formula & space group & system & functional & Seebeck coefficient (1e+18 cm⁻³ doping, 900 K) [μV K⁻¹] & Seebeck coefficient (1e+19 cm⁻³ doping, 900 K) [μV K⁻¹] & Seebeck coefficient (1e+20 cm⁻³ doping, 900 K) [μV K⁻¹] & Seebeck coefficient (1e+21 cm⁻³ doping, 900 K) [μV K⁻¹] \\
\hline
rock-salt BaS & Fm-3m & electrons & r²SCAN + SOC & -646 & -448 & -255 & -94 \\
Li2TaO3 & C2/m & holes & HSE06 + SOC & 742 & 549 & 353 & 168 \\